With r2SCAN+U, we obtain for NaMgMoF<sub>6</sub> (space group No. 163) a molybdenum 4d occupation number per atom of 3.8, a normalized first moment of the occupied Mo 4d projected density of states about the VBM of -2.29 eV, a fluorine 2p occupation number per atom of 5.7 and a normalized first moment of the occupied F 2p projected density of states about the VBM of -4.16 eV.
With r2SCAN+rVV10, we obtain for Sn<sub>2</sub>TeBr<sub>2</sub> (space group No. 166) a tin 5s occupation number per atom of 1.9, a normalized first moment of the occupied Sn 5s projected density of states about the VBM of -5.75 eV, a tin 5p occupation number per atom of 1.7, a tellurium 5s occupation number per atom of 1.8, a normalized first moment of the occupied Te 5s projected density of states about the VBM of -11.07 eV and a tellurium 5p occupation number per atom of 4.4.
With r2SCAN+rVV10, we obtain for Tl<sub>2</sub>LaPmS<sub>4</sub> (space group No. 10) a promethium 5d occupation number per atom of 1.8, a sulfur 3p occupation number per atom of 4.7 and a normalized first moment of the occupied S 3p projected density of states about the VBM of -2.24 eV.
Calculations on Zr2CuAl5 (space group Pbam) with DFT-r2SCAN yield a zirconium 4d occupation number per atom of 3.6, a normalized first moment of the occupied Zr 4d projected density of states about E<sub>F</sub> of -2.41 eV, a copper 3d occupation number per atom of 9.7, a normalized first moment of the occupied Cu 3d projected density of states about E<sub>F</sub> of -3.34 eV, an aluminum 3p occupation number per atom of 2.1 and a normalized first moment of the occupied Al 3p projected density of states about E<sub>F</sub> of -3.57 eV.
With DFT-r2SCAN, we obtain for KCa2(HPO4)(H2PO4)3·2H2O (space group P1) an oxygen 2p occupation number per atom of 5.1 and a normalized first moment of the occupied O 2p projected density of states about the VBM of -2.78 eV.
With r2SCAN+rVV10, we obtain for VMoSe<sub>4</sub> (space group No. 187) a vanadium 3d occupation number per atom of 3.8, a normalized first moment of the occupied V 3d projected density of states about the VBM of -2.41 eV, a molybdenum 4d occupation number per atom of 5.2, a normalized first moment of the occupied Mo 4d projected density of states about the VBM of -2.86 eV, a selenium 4p occupation number per atom of 4.3 and a normalized first moment of the occupied Se 4p projected density of states about the VBM of -3.32 eV.
Calculations on YSc4Si4 (space group P212121) with DFT-r2SCAN yield an yttrium 4d occupation number per atom of 2.2, a normalized first moment of the occupied Y 4d projected density of states about E<sub>F</sub> of -2.39 eV, a scandium 3d occupation number per atom of 1.9, a normalized first moment of the occupied Sc 3d projected density of states about E<sub>F</sub> of -1.83 eV, a silicon 3p occupation number per atom of 3.2 and a normalized first moment of the occupied Si 3p projected density of states about E<sub>F</sub> of -2.69 eV.
With r2SCAN+rVV10, we obtain for Zr2PSe2 (space group R-3m) a zirconium 4d occupation number per atom of 2.9, a phosphorus 3p occupation number per atom of 3.9, a normalized first moment of the occupied P 3p projected density of states about E<sub>F</sub> of -4.11 eV, a selenium 4p occupation number per atom of 4.4 and a normalized first moment of the occupied Se 4p projected density of states about E<sub>F</sub> of -2.96 eV.
With DFT-r2SCAN, we obtain for Zr<sub>4</sub>TiAg (space group No. 123) a zirconium 4d occupation number per atom of 3.1, a normalized first moment of the occupied Zr 4d projected density of states about E<sub>F</sub> of -1.32 eV, a titanium 3d occupation number per atom of 2.9, a normalized first moment of the occupied Ti 3d projected density of states about E<sub>F</sub> of -0.96 eV, a silver 4d occupation number per atom of 9.7 and a normalized first moment of the occupied Ag 4d projected density of states about E<sub>F</sub> of -5.33 eV.
Calculations on CsAl(NH<sub>2</sub>)<sub>4</sub> (space group No. 85) with r2SCAN+rVV10 yield a cesium 5p occupation number per atom of 5.9, a normalized first moment of the occupied Cs 5p projected density of states about the VBM of -7.59 eV, an aluminum 3p occupation number per atom of 1.0, a normalized first moment of the occupied Al 3p projected density of states about the VBM of -3.48 eV, a nitrogen 2p occupation number per atom of 4.5 and a normalized first moment of the occupied N 2p projected density of states about the VBM of -3.25 eV.
Calculations on Ba<sub>2</sub>SiAs<sub>2</sub> (space group No. 14) with r2SCAN+rVV10 yield a barium 5p occupation number per atom of 6.0, a normalized first moment of the occupied Ba 5p projected density of states about the VBM of -13.57 eV, a silicon 3p occupation number per atom of 2.9, an arsenic 4s occupation number per atom of 1.7, a normalized first moment of the occupied As 4s projected density of states about the VBM of -10.23 eV and an arsenic 4p occupation number per atom of 4.5.
Calculations on CuNi<sub>3</sub>Sn<sub>2</sub>S<sub>8</sub> (space group No. 44) with DFT-r2SCAN yield a copper 3d occupation number per atom of 9.6, a normalized first moment of the occupied Cu 3d projected density of states about E<sub>F</sub> of -2.19 eV, a nickel 3d occupation number per atom of 8.5, a normalized first moment of the occupied Ni 3d projected density of states about E<sub>F</sub> of -2.56 eV, a tin 5s occupation number per atom of 1.2 and a normalized first moment of the occupied Sn 5s projected density of states about E<sub>F</sub> of -8.57 eV.
With DFT-r2SCAN, we obtain for Na<sub>2</sub>Tl<sub>3</sub>OsO<sub>6</sub> (space group No. 12) a thallium 6s occupation number per atom of 1.6, a normalized first moment of the occupied Tl 6s projected density of states about E<sub>F</sub> of -4.76 eV, a thallium 6p occupation number per atom of 0.8, a normalized first moment of the occupied Tl 6p projected density of states about E<sub>F</sub> of -4.52 eV, an osmium 5d occupation number per atom of 5.0 and a normalized first moment of the occupied Os 5d projected density of states about E<sub>F</sub> of -5.78 eV.
Calculations on Ca<sub>3</sub>NpPu<sub>2</sub>N<sub>6</sub> (space group No. 12) with DFT-r2SCAN yield a neptunium 6d occupation number per atom of 1.8, a normalized first moment of the occupied Np 6d projected density of states about E<sub>F</sub> of -3.46 eV, a neptunium 5f occupation number per atom of 3.7, a normalized first moment of the occupied Np 5f projected density of states about E<sub>F</sub> of -1.55 eV, a plutonium 6d occupation number per atom of 1.7 and a normalized first moment of the occupied Pu 6d projected density of states about E<sub>F</sub> of -3.28 eV.
Calculations on Co2NiZn (space group P4mm) with DFT-r2SCAN yield a cobalt 3d occupation number per atom of 7.8, a normalized first moment of the occupied Co 3d projected density of states about E<sub>F</sub> of -2.81 eV, a nickel 3d occupation number per atom of 8.9, a normalized first moment of the occupied Ni 3d projected density of states about E<sub>F</sub> of -2.13 eV, a zinc 3d occupation number per atom of 10 and a normalized first moment of the occupied Zn 3d projected density of states about E<sub>F</sub> of -7.63 eV.
Calculations on YNi<sub>3</sub>ZnAl (space group No. 10) with DFT-r2SCAN yield an aluminum 3p occupation number per atom of 2.7 and a normalized first moment of the occupied Al 3p projected density of states about E<sub>F</sub> of -3.55 eV.
Calculations on ScTi<sub>5</sub>Pd<sub>6</sub> (space group No. 71) with DFT-r2SCAN yield a scandium 3d occupation number per atom of 1.8, a normalized first moment of the occupied Sc 3d projected density of states about E<sub>F</sub> of -2.56 eV, a titanium 3d occupation number per atom of 2.8, a normalized first moment of the occupied Ti 3d projected density of states about E<sub>F</sub> of -1.79 eV, a palladium 4d occupation number per atom of 9.2 and a normalized first moment of the occupied Pd 4d projected density of states about E<sub>F</sub> of -3.84 eV.
With r2SCAN+rVV10, we obtain for SrCuMnTe<sub>3</sub> (space group No. 63) a copper 3d occupation number per atom of 9.8, a normalized first moment of the occupied Cu 3d projected density of states about E<sub>F</sub> of -2.55 eV, a manganese 3d occupation number per atom of 5.4, a normalized first moment of the occupied Mn 3d projected density of states about E<sub>F</sub> of -3.54 eV, a tellurium 5s occupation number per atom of 1.9 and a normalized first moment of the occupied Te 5s projected density of states about E<sub>F</sub> of -11.23 eV.
With r2SCAN+rVV10, we obtain for C<sub>34</sub>H<sub>20</sub> (space group No. 5) a carbon 2p occupation number per atom of 3.1, a normalized first moment of the occupied C 2p projected density of states about the VBM of -5.42 eV, a hydrogen 1s occupation number per atom of 0.7 and a normalized first moment of the occupied H 1s projected density of states about the VBM of -6.64 eV.
Calculations on CsAg<sub>2</sub>VO<sub>4</sub> (space group No. 121) with DFT-r2SCAN yield a cesium 5p occupation number per atom of 5.9, a normalized first moment of the occupied Cs 5p projected density of states about the VBM of -7.19 eV, a silver 4d occupation number per atom of 9.9, a normalized first moment of the occupied Ag 4d projected density of states about the VBM of -2.18 eV, a vanadium 3d occupation number per atom of 3.0 and a normalized first moment of the occupied V 3d projected density of states about the VBM of -3.82 eV.
With DFT-r2SCAN, we obtain for Cl2 F4 Ir1 Rb2 (space group C2/m) a rubidium 4p occupation number per atom of 6.0, a normalized first moment of the occupied Rb 4p projected density of states about the VBM of -9.49 eV, an iridium 5d occupation number per atom of 6.6, a normalized first moment of the occupied Ir 5d projected density of states about the VBM of -3.19 eV, a chlorine 3p occupation number per atom of 5.5 and a normalized first moment of the occupied Cl 3p projected density of states about the VBM of -2.56 eV.
Calculations on SrSb<sub>2</sub>O<sub>4</sub> (space group No. 12) with r2SCAN+rVV10 yield an antimony 5s occupation number per atom of 1.5, a normalized first moment of the occupied Sb 5s projected density of states about the VBM of -6.09 eV, an antimony 5p occupation number per atom of 1.6, a normalized first moment of the occupied Sb 5p projected density of states about the VBM of -3.18 eV, an oxygen 2p occupation number per atom of 5.1 and a normalized first moment of the occupied O 2p projected density of states about the VBM of -2.61 eV.
Calculations on Au<sub>12</sub>Zn<sub>3</sub>Al (space group No. 123) with DFT-r2SCAN yield a gold 5d occupation number per atom of 9.7, a normalized first moment of the occupied Au 5d projected density of states about E<sub>F</sub> of -4.88 eV, a zinc 3d occupation number per atom of 10, a normalized first moment of the occupied Zn 3d projected density of states about E<sub>F</sub> of -7.87 eV, an aluminum 3p occupation number per atom of 2.5 and a normalized first moment of the occupied Al 3p projected density of states about E<sub>F</sub> of -4.52 eV.
Calculations on Li<sub>4</sub>Y<sub>3</sub>ThS<sub>8</sub> (space group No. 166) with DFT-r2SCAN yield an yttrium 4d occupation number per atom of 1.8, a thorium 6d occupation number per atom of 2.5, a thorium 5f occupation number per atom of 0.6, a normalized first moment of the occupied Th 5f projected density of states about E<sub>F</sub> of -3.92 eV, a sulfur 3p occupation number per atom of 4.8 and a normalized first moment of the occupied S 3p projected density of states about E<sub>F</sub> of -4.51 eV.
Calculations on Co2Sn3Te3 (space group R-3) with DFT-r2SCAN yield a cobalt 3d occupation number per atom of 8.0, a normalized first moment of the occupied Co 3d projected density of states about the VBM of -1.46 eV, a tin 5s occupation number per atom of 1.6, a normalized first moment of the occupied Sn 5s projected density of states about the VBM of -6.85 eV, a tin 5p occupation number per atom of 2.4 and a normalized first moment of the occupied Sn 5p projected density of states about the VBM of -3.05 eV.
Calculations on Mg3Au2Zn4 (space group C2/m) with DFT-r2SCAN yield a gold 5d occupation number per atom of 9.8, a normalized first moment of the occupied Au 5d projected density of states about E<sub>F</sub> of -5.36 eV, a zinc 3d occupation number per atom of 10 and a normalized first moment of the occupied Zn 3d projected density of states about E<sub>F</sub> of -7.69 eV.
Calculations on V<sub>3</sub>NiAl (space group No. 11) with DFT-r2SCAN yield a vanadium 3d occupation number per atom of 4.0, a normalized first moment of the occupied V 3d projected density of states about E<sub>F</sub> of -1.74 eV, a nickel 3d occupation number per atom of 8.8, a normalized first moment of the occupied Ni 3d projected density of states about E<sub>F</sub> of -2.52 eV, an aluminum 3p occupation number per atom of 2.7 and a normalized first moment of the occupied Al 3p projected density of states about E<sub>F</sub> of -3.19 eV.
With DFT-r2SCAN, we obtain for Ta<sub>2</sub>Nb<sub>4</sub>Si<sub>3</sub>C<sub>3</sub> (space group No. 15) a carbon 2p occupation number per atom of 3.2 and a normalized first moment of the occupied C 2p projected density of states about E<sub>F</sub> of -4.80 eV.
Calculations on Cs2PtP2 (space group Cmcm) with r2SCAN+rVV10 yield a cesium 5p occupation number per atom of 5.9, a normalized first moment of the occupied Cs 5p projected density of states about the VBM of -9.90 eV, a platinum 5d occupation number per atom of 9.0, a normalized first moment of the occupied Pt 5d projected density of states about the VBM of -2.87 eV, a phosphorus 3p occupation number per atom of 3.9 and a normalized first moment of the occupied P 3p projected density of states about the VBM of -3.12 eV.
With DFT-r2SCAN, we obtain for Sc<sub>2</sub>Ag<sub>3</sub>Sn<sub>3</sub> (space group No. 47) a scandium 3d occupation number per atom of 2.0, a normalized first moment of the occupied Sc 3d projected density of states about E<sub>F</sub> of -1.77 eV, a silver 4d occupation number per atom of 9.8, a normalized first moment of the occupied Ag 4d projected density of states about E<sub>F</sub> of -4.97 eV, a tin 5s occupation number per atom of 1.5 and a normalized first moment of the occupied Sn 5s projected density of states about E<sub>F</sub> of -7.47 eV.
With DFT-r2SCAN, we obtain for Ba2Pd4AuSb3 (space group P-4m2) a barium 5p occupation number per atom of 6.0, a normalized first moment of the occupied Ba 5p projected density of states about E<sub>F</sub> of -13.38 eV, a palladium 4d occupation number per atom of 9.4, a normalized first moment of the occupied Pd 4d projected density of states about E<sub>F</sub> of -2.96 eV, a gold 5d occupation number per atom of 9.8 and a normalized first moment of the occupied Au 5d projected density of states about E<sub>F</sub> of -4.08 eV.
With r2SCAN+U, we obtain for CaMg<sub>14</sub>MnO<sub>16</sub> (space group No. 123) a manganese 3d occupation number per atom of 5.2, a normalized first moment of the occupied Mn 3d projected density of states about the VBM of -2.49 eV, an oxygen 2p occupation number per atom of 5.5 and a normalized first moment of the occupied O 2p projected density of states about the VBM of -3.74 eV.